Calculated properties

W7Mo2Ge [R-3m] by r2SCAN meta-GGA => conventional cell volume (hexagonal axes) 469.8 Å³, number of formula units Z 3, volume per atom 15.66 Å³
CoGe2 [C2/m] by PET-OMat-S (machine-learned potential) => conventional cell volume (12 atoms) 177.0 Å³
AlBNP [P3m1] by GGA-PBEsol => conventional cell volume (4 atoms) 45.73 Å³, volume per atom 11.43 Å³
CsNaCd2Sb2 [P-3m1] by r2SCAN+D3(BJ)-ATM => conventional cell volume 192.5 Å³, number of formula units Z 1, volume per atom 32.09 Å³
TaHf2MoCo2 [Fmm2] by SevenNet-l3i5 (machine-learned potential) => conventional cell volume (Z = 4) 386.5 Å³, volume per atom 16.10 Å³
NbNi2Zn [Pmmn] by r2SCAN meta-GGA => conventional cell volume 103.3 Å³, number of atoms in the cell 8
GaAl4P5 [I-4m2] by GGA-PBEsol => conventional cell volume (20 atoms) 408.0 Å³
Ca2MgN2 [C2/m] by DFT-LDA => conventional cell volume 332.7 Å³, number of atoms in the cell 20
KNbS3 [R3m] by DFT-LDA => conventional cell volume (hexagonal axes) 332.4 Å³, number of formula units Z 3
Ni6CuAgIn4 [I4/mmm] by HSE06 hybrid DFT => conventional cell volume (24 atoms) 342.8 Å³
Ti4AsN2S [P-6m2] by DFT-LDA => conventional cell volume 94.75 Å³, number of atoms in the cell 8
Ge6Sn2Se7Te [Pm] by MACE-MPA-0 (machine-learned potential) => conventional cell volume 407.9 Å³, number of formula units Z 1
Sr2CdAl7 [P-4m2] by HSE06 hybrid DFT => conventional cell volume (Z = 1) 226.2 Å³, volume per atom 22.62 Å³
Zr2Mo2Si [P-1] by r2SCAN meta-GGA => conventional cell volume (80 atoms) 1430 Å³
CaGeF6 [R-3] by HSEsol+SOC => conventional cell volume (hexagonal axes, 24 atoms) 371.6 Å³
CaMnCr4Se8 [F-43m] by HSE06 hybrid DFT => conventional cell volume 1292 Å³, number of formula units Z 4, volume per atom 23.08 Å³
K2Sn3O7 [Pnma] by r2SCAN meta-GGA => conventional cell volume 675.4 Å³, number of formula units Z 4, volume per atom 14.07 Å³
coesite (SiO2) by HSE06 hybrid DFT => conventional cell volume (48 atoms) 556.1 Å³
Zn2HfTiN4 [Pc] by HSE06 hybrid DFT => conventional cell volume 182.1 Å³, number of atoms in the cell 16
AgIn2SbTe2 [I-4m2] by r2SCAN+rVV10 => conventional cell volume 406.6 Å³, number of atoms in the cell 12
CaAgGa3 [I-4m2] by WC => conventional cell volume (Z = 2) 197.8 Å³
double perovskite Ba2NiMoO6 by LAK => conventional cell volume 540.2 Å³, number of formula units Z 4
K4CaSi2S6 [C2] by HSE06 hybrid DFT => conventional cell volume (26 atoms) 680.2 Å³
Cu8In4Al4OTe15 [P1] by HSEsol => conventional cell volume 874.2 Å³, number of atoms in the cell 32
GeBi2Se2Te2 [R-3m] by rSCAN => conventional cell volume (hexagonal axes) 606.5 Å³, number of formula units Z 3, volume per atom 28.88 Å³
Zr3Ti3Ta2N2 [Fmmm] by GGA-PBEsol => conventional cell volume 632.6 Å³, number of formula units Z 4
Ag2HgO2 [C2/m] by r2SCAN+rVV10 => conventional cell volume 170.7 Å³, number of atoms in the cell 10
Ca2MgBi2 [Cmc21] by r2SCAN+rVV10 => conventional cell volume 619.8 Å³, number of atoms in the cell 20, volume per atom 30.99 Å³
ZrCuAuP2 [P3m1] by r2SCAN meta-GGA => conventional cell volume 85.05 Å³, number of formula units Z 1
MoV [Pm-3m] by vdW-DF2 => conventional cell volume (2 atoms) 30.64 Å³, volume per atom 15.32 Å³
CdC2N2S2 [C2/c] by GGA-PBEsol => conventional cell volume (Z = 4) 520.8 Å³
MoSeTe [R3m] by PBE+D3(BJ) => conventional cell volume (hexagonal axes) 194.7 Å³, number of atoms in the cell 9, volume per atom 21.64 Å³